At the DFT-r2SCAN level, amorphous SiO<sub>2</sub>/HfO<sub>2</sub> with a mixed-oxide dipole layer (75% Be, 25% Ti) (remark: a learned potential made the glass) shows a threshold shift of 0.125 V, an added thickness of 1.45 Å and an energy per cation from its crystalline oxide of 0.411 eV.
At the DFT-r2SCAN level, a-SiO<sub>2</sub>/largely crystalline HfO<sub>2</sub> with a layer of (Ga,Ti)O<sub>x</sub>, Ga:Ti = 50:50 (remark: a learned potential made the glass) shows a threshold shift of 0.102 V, an added thickness of 2.291 Å and an energy per cation from its crystalline oxide of 0.195 eV.
According to DFT-r2SCAN, a-SiO<sub>2</sub>/largely crystalline HfO<sub>2</sub> with a layer of (V,Dy)O<sub>x</sub>, V:Dy = 75:25 (remark: a learned potential made the glass) has a threshold shift of -0.246 V, an added thickness of 3.380 Å and an energy per cation from its crystalline oxide of -0.294 eV.
According to DFT-r2SCAN, a-SiO<sub>2</sub>/largely crystalline HfO<sub>2</sub> with a layer of (Ba,Ga)O<sub>x</sub>, Ba:Ga = 75:25 (remark: a learned potential made the glass) has a threshold shift of -0.986 V, an added thickness of 2.858 Å and an energy per cation from its crystalline oxide of -1.167 eV.